With r2SCAN, we obtain for SnNa2H2F8 (C2/m) an electric field gradient Vzz at Na of -0.48 ×10²¹ V/m², a quadrupole asymmetry parameter for sodium of 0.11, an abs(CQ) for Na of 1.21 MHz, a highest ν_NQR(Na) of 0.604 MHz, an electric field gradient Vzz at Sn of 7.02 ×10²¹ V/m² and a quadrupole asymmetry parameter for tin of 0.09. Calculations on the cubic LaMg3(100)/cubic IrAs3(100) interface with r²SCAN+rVV10 with HSE06 band edges (remark: this method failed a lab check: a barrier's change between two metals on one substrate) yield an n-SBH of 1.03 eV and a p-SBH of -0.30 eV. With HSE06+SOC, we obtain for In3AsTe3 (Cm) a S (undoped, τ ∝ 1/DOS, 300 K) of -633 μV/K, a S (undoped, τ ∝ 1/DOS, 600 K) of -319 μV/K and a S (undoped, τ ∝ 1/DOS, 900 K) of -215 μV/K. With r²SCAN+rVV10, we obtain for a tetragonal CrO2(110)/monoclinic MoTe2(001) junction a work of interfacial separation of 0.529 J/m², a closest atomic contact across the interface of 2.69 Å and a contact potential difference (CPD) of 1.49 eV.